Simulation summary

r2SCAN meta-GGA gives Ca2Al3Ga5 [P2] a volume of the unit cell of 202.8 Å³, a number of formula units Z of 1 and a volume per atom of 20.28 Å³.
mBEEF gives Sc3Si [Pm-3m, No. 221] a unit cell volume (Z = 1) of 80.74 Å³.
DFT (PBEsol) gives Cd3ZnS3Se [R3m, No. 160] a unit cell volume (hexagonal axes) of 577.3 Å³ and a number of atoms in the cell of 24.
MACE-MPA-0 (machine-learned potential) gives VNi5 [Cmmm, No. 65] a cell volume (12 atoms) of 133.7 Å³.
r2SCAN+rVV10 predicts that SrCa3Pb2Sn2Po6Te2 [Fmmm] has a unit-cell volume of 2236 Å³, a number of formula units Z of 4 and a volume per atom of 34.93 Å³.
DFT (PBEsol) gives rutile SnO2 [P42/mnm] a volume of the unit cell of 73.28 Å³, a number of formula units Z of 2 and a volume per atom of 12.21 Å³.
revPBE+D3(BJ) gives BiSbTe3 [R3m, No. 160] a unit cell volume (hexagonal axes) of 478.5 Å³ and a number of formula units Z of 3.
PET-OMat-S (machine-learned potential) predicts that Nd2Ni4AlSi3 [P-4m2, No. 115] has a unit cell volume of 159.4 Å³ and a number of atoms in the cell of 10.
DFT-LDA predicts that InGa3N2Sb2 [R3m, No. 160] has a unit-cell volume (hexagonal axes) of 478.3 Å³, a number of atoms in the cell of 24 and a volume per atom of 19.93 Å³.
r2SCAN+U gives Mn7O8 [I-4, No. 82] a volume of the unit cell (30 atoms) of 390.6 Å³.
r2SCAN meta-GGA predicts that Cs2Cu3SnF12 [P21/c, No. 14] has a cell volume V of 589.7 Å³, a number of formula units Z of 2 and a volume per atom of 16.38 Å³.
r2SCAN meta-GGA gives Na2SiO3 [Cmc21] a volume of the conventional unit cell (Z = 4) of 307.0 Å³.
MACE-MPA-0 (machine-learned potential) gives Ho2CN2O2 [P-3m1, No. 164] a unit cell volume (7 atoms) of 96.99 Å³.
r2SCAN meta-GGA gives Hf3Ti2Si3B [P63/mcm] a unit cell volume of 280.1 Å³ and a number of atoms in the cell of 18.
r2SCAN+D4 predicts that TaXeF7 [P1, No. 1] has a conventional cell volume of 162.9 Å³ and a number of formula units Z of 1.
r2SCAN+U predicts that KNiFeF6 [P42/mmc] has a volume of the unit cell of 245.7 Å³, a number of formula units Z of 2 and a volume per atom of 13.65 Å³.
DFT (PBEsol) predicts that PbAl2HfO6 [I-42m, No. 121] has a cell volume of 206.7 Å³ and a number of formula units Z of 2.
SevenNet-l3i5 (machine-learned potential) predicts that BaSrNF [R3m, No. 160] has a unit cell volume (hexagonal axes, Z = 3) of 258.4 Å³.
PET-MAD-S 1.6 (machine-learned potential) gives Cu2InGaO4 [P2/m, No. 10] a cell volume V (8 atoms) of 97.77 Å³.
PET-MAD-S 1.6 (machine-learned potential) gives Ta6AgAu [Pm-3, No. 200] a volume of the conventional unit cell (Z = 1) of 142.0 Å³.
r2SCAN meta-GGA gives FeCo2Al3 [P4/mmm, No. 123] a conventional cell volume of 68.20 Å³ and a number of formula units Z of 1.
AM05 predicts that NbRu3Co2 [P-6m2, No. 187] has a unit cell volume of 78.00 Å³, a number of formula units Z of 1 and a volume per atom of 13.00 Å³.
r2SCAN+rVV10 predicts that ScMg2Sn [I4/mmm, No. 139] has a unit cell volume (8 atoms) of 180.3 Å³.
r2SCAN meta-GGA predicts that Zr2Nb2CN3 [P4mm, No. 99] has a volume of the unit cell of 92.48 Å³ and a number of atoms in the cell of 8.